Computed values

r2SCAN meta-GGA run on ScMo(BO3)2 [C2/c] finished: unit cell volume = 802.4 Å³, number of atoms in the cell = 80
r2SCAN meta-GGA run on intermetallic Ta8Ag [I4/mmm] finished: unit cell volume (18 atoms) = 322.9 Å³
r2SCAN meta-GGA run on HfNi2Ge (hafnium nickel germanide) [P63/mmc] finished: unit cell volume (Z = 2) = 112.0 Å³, volume per atom = 13.99 Å³
DFT (PBEsol) run on ZrNbRu2Si2 (zirconium niobium ruthenium silicide) [Pm] finished: unit cell volume = 270.6 Å³, number of formula units Z = 3
DFT (PBEsol) run on KNa2CuO2 [I4/mmm] finished: unit cell volume (12 atoms) = 194.5 Å³
OFR2 run on NbZrCN [R3m] finished: unit cell volume (hexagonal axes) = 139.4 Å³, number of formula units Z = 3
DFT (PBE) run on Zn2HfTiO6 (zinc hafnium titanium oxide) [C2/m] finished: unit cell volume (20 atoms) = 254.9 Å³
r2SCAN meta-GGA run on YRuSi3 [I4mm] finished: unit cell volume = 169.4 Å³, number of atoms in the cell = 10, volume per atom = 16.94 Å³
r2SCAN meta-GGA run on YBiTeO6 [P212121] finished: unit cell volume (Z = 4) = 509.8 Å³, volume per atom = 14.16 Å³
MS-PBEl run on MgLa2SiO6 [I4/m] finished: unit cell volume = 224.5 Å³, number of atoms in the cell = 20
DFT-LDA run on intermetallic ScNi2Ga [Fm-3m] finished: unit cell volume = 204.6 Å³, number of formula units Z = 4, volume per atom = 12.79 Å³
r2SCAN+rVV10 run on Rb3Li2NpCl9 (rubidium lithium neptunium chloride) [P-3m1] finished: unit cell volume (15 atoms) = 405.8 Å³, volume per atom = 27.05 Å³
r2SCAN meta-GGA run on Cs2PbCuBr6 (cesium lead copper bromide) [Fm-3m] finished: unit cell volume = 1345 Å³, number of formula units Z = 4
HSE06 hybrid DFT run on Rb2Te3 (rubidium telluride) [Pnma] finished: unit cell volume (20 atoms) = 847.2 Å³
r2SCAN meta-GGA run on NaLuO2 (sodium lutetium oxide) [P63/mmc] finished: unit cell volume (Z = 2) = 106.5 Å³
DFT (PBEsol) run on B2 AgMg [Pm-3m] finished: unit cell volume = 35.30 Å³, number of atoms in the cell = 2